Simulation summary

CaBiReO6 (space group P-421m) was studied in r2SCAN, where its cell volume V equals 277.0 Å³, its number of formula units Z equals 2 and its volume per atom equals 15.39 Å³. MnFe4Hg (space group Cmcm) was studied in r2SCAN, where its cell volume (24 atoms) equals 336.7 Å³ and its volume per atom equals 14.03 Å³. Cu3Ge18O32 (space group Cm) was studied in r2SCAN, where its volume of the unit cell equals 1066 Å³ and its number of atoms in the cell equals 106. Within r2SCAN, MnTiN2 (space group P2/c) is found to have a unit cell volume (Z = 2) of 80.24 Å³ and a volume per atom of 10.03 Å³. Mn3Cl2 (space group P-3m1) was studied in r2SCAN, where its volume of the conventional unit cell (5 atoms) equals 101.3 Å³. HfZrTi2NbN5 (space group Imm2) was studied in r2SCAN, where its unit cell volume equals 215.0 Å³, its number of formula units Z equals 2 and its volume per atom equals 10.75 Å³. Within r2SCAN+SOC, MoIrSi (space group Imma) is found to have a cell volume V of 169.0 Å³, a number of formula units Z of 4 and a volume per atom of 14.08 Å³. Within PET-OMAD-S (machine-learned potential), GeSi3 (space group Pmc2_1) is found to have a volume of the conventional unit cell of 164.7 Å³ and a number of atoms in the cell of 8.